{"compound": "cubic Ba2YPdO6", "space_group": "Fm-3m", "method": "MACE-MPA-0 (machine-learned potential)", "unit cell volume (40 atoms) [Å³]": 607.2}
{"compound": "HfNbCSn", "space_group": "P-6m2", "method": "DFT (PBEsol)", "unit-cell volume [Å³]": 129.0, "number of formula units Z": 2}
{"compound": "rhombohedral ordered Sn2.5Si0.5N4", "space_group": "R-3m", "method": "DFT (PBEsol)", "volume of the unit cell (hexagonal axes, 42 atoms) [Å³]": 518.5}
{"compound": "tetragonal K2ZnV2O7", "space_group": "P4_2/mnm", "method": "r²SCAN+U", "volume of the conventional unit cell [Å³]": 791.0, "number of formula units Z": 4, "volume per atom [Å³]": 16.48}
{"compound": "monoclinic Ti4Ta2Ga3C3", "space_group": "C2/c", "method": "r2SCAN meta-GGA", "volume of the conventional unit cell [Å³]": 660.0, "number of atoms in the cell": 48, "volume per atom [Å³]": 13.75}
{"compound": "SnSi2O6", "space_group": "C222", "method": "DFT (PBEsol)", "unit cell volume [Å³]": 291.7, "number of atoms in the cell": 18}
{"compound": "orthorhombic GePb2O6", "space_group": "C222", "method": "DFT (PBE)", "volume of the conventional unit cell (18 atoms) [Å³]": 409.8}
{"compound": "monoclinic K2Na2SnO4", "space_group": "C2/m", "method": "r²SCAN-L", "unit cell volume (Z = 2) [Å³]": 286.9, "volume per atom [Å³]": 15.94}